DFT results

Task: estimate the PET-MAD-S 1.6 (machine-learned potential) result for ScAgGe2 in P4/nmm, tetragonal.
Answer: cell volume V (Z = 2) 144.6 Å³ and volume per atom 18.07 Å³

Task: estimate the PET-OMat-S (machine-learned potential) result for L12 Mn3Ge.
Answer: unit cell volume 48.88 Å³, number of atoms in the cell 4 and volume per atom 12.22 Å³

Task: estimate the MACE-MPA-0 (machine-learned potential) result for Ni3In2Ag in P6/mmm, hexagonal.
Answer: unit cell volume 104.0 Å³, number of atoms in the cell 6 and volume per atom 17.33 Å³

Q: What does SevenNet-l3i5 (machine-learned potential) give for Ba2ZrNbO6 in P4/mmm, tetragonal?
A: The unit-cell volume (10 atoms) is 148.6 Å³ and the volume per atom is 14.86 Å³.